Task: estimate the Boltzmann equation in r²SCAN+rVV10 result for AgMg2InSe4 in Cm.
Answer: proportion of κL due to wave-like phonon tunnelling at 300 K (Boltzmann equation, r2SCAN) 10.49 %, ratio of maximum to minimum directional lattice thermal conductivity at 300 K from the Boltzmann transport equation with the r2SCAN functional 1.83, r2SCAN BTE phonon thermal conductivity κph in the direction of poorest heat conduction at 300 K 0.82 W/mK, r2SCAN BTE mode-averaged phonon linewidth normalized by frequency at 300 K 4.80 % and average lattice thermal conductivity at 300 K from the Boltzmann transport equation with r2SCAN 1.12 W/mK

Q: What does Boltzmann equation in r²SCAN+rVV10 give for niobium(IV) bromide (NbBr4) in C2/m?
A: The proportion of κL due to wave-like phonon tunnelling at 300 K (Boltzmann equation, r2SCAN) is 5.65 %, the ratio of maximum to minimum directional lattice thermal conductivity at 300 K from the Boltzmann transport equation with the r2SCAN functional is 7.23, the r2SCAN BTE phonon thermal conductivity κph in the direction of poorest heat conduction at 300 K is 0.61 W/mK, the r2SCAN BTE mode-averaged phonon linewidth normalized by frequency at 300 K is 2.12 % and the average κ_lat (r2SCAN+vdW, 300 K) is 1.91 W/mK.

Task: estimate the Boltzmann equation in r²SCAN+rVV10 result for Tl2Cu2ZrTe4 in C222.
Answer: proportion of κL due to wave-like phonon tunnelling at 300 K (Boltzmann equation, r2SCAN) 25.39 %, ratio of maximum to minimum directional lattice thermal conductivity at 300 K from the Boltzmann transport equation with the r2SCAN functional 1.90, r2SCAN BTE phonon thermal conductivity κph in the direction of poorest heat conduction at 300 K 0.20 W/mK, r2SCAN BTE mode-averaged phonon linewidth normalized by frequency at 300 K 6.36 % and average lattice thermal conductivity at 300 K from the Boltzmann transport equation with r2SCAN 0.31 W/mK

Q: What does Boltzmann equation in r²SCAN give for Na2AuSb in Cmcm?
A: The proportion of κL due to wave-like phonon tunnelling at 300 K (Boltzmann equation, r2SCAN) is 16.43 %, the ratio of maximum to minimum directional lattice thermal conductivity at 300 K from the Boltzmann transport equation with the r2SCAN functional is 1.45, the r2SCAN BTE phonon thermal conductivity κph in the direction of poorest heat conduction at 300 K is 0.62 W/mK, the r2SCAN BTE mode-averaged phonon linewidth normalized by frequency at 300 K is 7.29 % and the average lattice thermal conductivity at 300 K from the Boltzmann transport equation with r2SCAN is 0.76 W/mK.